DFT results

r²SCAN predicts that TmVO3 (space group Pnma) has a rigidity modulus of 96 GPa and a Young's modulus (Y) of 249 GPa. r²SCAN predicts that Be<sub>2</sub>Sn<sub>2</sub>As<sub>3</sub>P (space group C2) has a rigidity modulus of 48.6 GPa, a Young's modulus (Y) of 119 GPa, a ν of 0.22, a ρ<sub>calc</sub> of 4.91 g/cc, a bulk modulus (K) of 70.5 GPa and a universal anisotropy of 0.35. r2SCAN+rVV10 gives LiCaI<sub>3</sub> (space group P2<sub>1</sub>/m) a rigidity modulus of 5.5 GPa, a Young's modulus (Y) of 14.4 GPa, a ν of 0.30, a ρ<sub>calc</sub> of 3.84 g/cc, a bulk modulus (K) of 10.2 GPa and a universal anisotropy of 3.6. r²SCAN predicts that Tb<sub>2</sub>ZrSe<sub>5</sub> (space group Pnma) has a rigidity modulus of 39 GPa and a Young's modulus (Y) of 101 GPa. r²SCAN gives Ti<sub>4</sub>GaSn (space group P-6m2) a rigidity modulus of 69 GPa and a Young's modulus (Y) of 175 GPa. r²SCAN gives Fe<sub>2</sub>Si<sub>3</sub> (space group Pbcn) (NM calculation) a rigidity modulus of 136 GPa and a Young's modulus (Y) of 334 GPa. r²SCAN gives Sc4Cu2AgAl (space group R-3m) a rigidity modulus of 38.7 GPa, a Young's modulus (Y) of 101 GPa, a ν of 0.31, a ρ<sub>calc</sub> of 4.98 g/cc, a bulk modulus (K) of 89.4 GPa and a universal anisotropy of 1.1. r²SCAN gives Pt<sub>2</sub>InSn<sub>2</sub> (space group P6<sub>3</sub>/mmc) a rigidity modulus of 38.7 GPa, a Young's modulus (Y) of 105 GPa, a ν of 0.35, a ρ<sub>calc</sub> of 11.5 g/cc, a bulk modulus (K) of 118 GPa and a universal anisotropy of 0.46.